Simulation summary

EuSb2O4Cl (P4/mmm) by r²SCAN -> density-of-states mass of conduction electrons 7.8 m0, N$_c$ at room temperature 5.5e+20 cm^-3, gap to the next-higher conduction band in the same spin channel 2.74 eV, hole effective mass m$_p$* 0.93 m0, density of states effective mass of holes 1.7 m0, valence band effective density of states N$_v$ at room temperature 5.7e+19 cm^-3
Pd$_3$Ni$_3$Ti$_2$ (#21) by WC -> density of states within about 0.4 eV of the Fermi energy 0.923 states/eV per atom